{"compound": "S1 Se5 Sn3", "space_group": "P3m1", "method": "rVV10", "remark": "doubtful: the gap is so narrow that the bands may be inverted", "directional harmonic mean hole mass ⟨1/mh*⟩⁻¹ [m_e]": 0.561}
{"compound": "As1 Ca1 Mg1 N3", "space_group": "P2_1", "method": "r2SCAN+D4", "directional harmonic mean hole mass ⟨1/mh*⟩⁻¹ [m_e]": 2.041}
{"compound": "C2H8CoN2O4Te2", "space_group": "P2_1/c", "system": "at 8 GPa", "method": "hybrid DFT (HSE06)", "remark": "doubtful", "directional harmonic mean hole mass ⟨1/mh*⟩⁻¹ [m_e]": 0.747}
{"compound": "Cs2 Pd1 Te2", "space_group": "Immm", "method": "DFT (r2SCAN)", "directional harmonic mean hole mass ⟨1/mh*⟩⁻¹ [m_e]": 0.811}
{"compound": "Bi1 F1 Te1", "space_group": "P6_3mc", "method": "DFT-PBEsol", "directional harmonic mean hole mass ⟨1/mh*⟩⁻¹ [m_e]": 0.451, "Hill shear modulus [GPa]": 9.44, "E_Hill [GPa]": 25.49, "second-order elastic constant C11 [GPa]": 72.37, "second-order elastic constant C12 [GPa]": 25.93}
{"compound": "strontium carbonate", "space_group": "Ama2", "method": "TM", "remark": "doubtful", "directional harmonic mean hole mass ⟨1/mh*⟩⁻¹ [m_e]": 3.747}
{"compound": "Cd2Si3GeO10", "space_group": "P-1", "method": "DFT (r2SCAN)", "remark": "doubtful", "directional harmonic mean hole mass ⟨1/mh*⟩⁻¹ [m_e]": 2.942}
{"compound": "F6 Hg1 Mg1 Na2", "space_group": "R3", "system": "R3 order with 77% unlike pairs", "method": "DFT (r2SCAN)", "remark": "doubtful", "directional harmonic mean hole mass ⟨1/mh*⟩⁻¹ [m_e]": 5.551}
{"compound": "Au2 Ba1 Hf1 S4", "space_group": "I222", "method": "DFT-PBEsol", "directional harmonic mean hole mass ⟨1/mh*⟩⁻¹ [m_e]": 0.462}
{"compound": "Cs1 K1 Se1", "space_group": "P4/nmm", "method": "DFT (r2SCAN)", "directional harmonic mean hole mass ⟨1/mh*⟩⁻¹ [m_e]": 1.740}
{"compound": "SbInO3", "space_group": "Pnma", "method": "DFT (r2SCAN)", "directional harmonic mean hole mass ⟨1/mh*⟩⁻¹ [m_e]": 2.008, "frequency of the highest optical mode at Γ in the computed cell [cm^-1]": 607.8}
{"compound": "B1 Ca1 F5", "space_group": "Pmn2_1", "method": "DFT (r2SCAN)", "remark": "doubtful", "directional harmonic mean hole mass ⟨1/mh*⟩⁻¹ [m_e]": 6.421}
{"compound": "Au1 Ca2 P1", "space_group": "Fm-3m", "method": "rSCAN", "directional harmonic mean hole mass ⟨1/mh*⟩⁻¹ [m_e]": 0.104}
{"compound": "Mo3S2Se4", "space_group": "Cm", "system": "sheet, 2 layers", "method": "DFT (r2SCAN)", "directional harmonic mean hole mass ⟨1/mh*⟩⁻¹ [m_e]": 1.203}
{"compound": "SrAl2HfO6", "space_group": "R32", "method": "DFT (r2SCAN)", "remark": "doubtful", "directional harmonic mean hole mass ⟨1/mh*⟩⁻¹ [m_e]": 1.753}
{"compound": "hawleyite (cadmium monosulfide)", "method": "TASK", "directional harmonic mean hole mass ⟨1/mh*⟩⁻¹ [m_e]": 0.438, "measured": "CdS (P63mc): hole mass 0.8 m_e (300 K)"}